[r2SCAN+U] orthorhombic Co2 K1 O4 (Pmmn): unit cell volume = 343.6 Å³, number of formula units Z = 4
[HSE] monoclinic Br4 Cs1 In2 Rb1 (C2) (remark: doubtful: it relaxed to a cell whose proportions differ from the given one's by over 8%): unit cell volume = 690.7 Å³, number of formula units Z = 2, volume per atom = 43.17 Å³